Meep, on r²SCAN with the gap of VASP's r²SCAN predicts that pyrochlore Tl2Ru2O7 (gap: own, wavelength: 365, period: 100, width: 30, height: 150) has a WGP ER (λ = 365 nm) of 21.2 dB and a transmittance of the wire-grid polariser at a wavelength of 365 nm of 66 %.
Meep, on r²SCAN with the gap of G₀W₀@r²SCAN predicts that MgNbVIr3Sb3 [No. 8] (gap: G0W0, wavelength: 365, period: 100, width: 30, height: 150) has a WGP ER (λ = 365 nm) of 45.8 dB and a transmittance of the wire-grid polariser at a wavelength of 365 nm of 61 %.
Meep, on r²SCAN gives Ta2WAu3 [P4/mmm] a WGP ER (λ = 365 nm) of 38.0 dB and a transmittance of the wire-grid polariser at a wavelength of 365 nm of 64 %.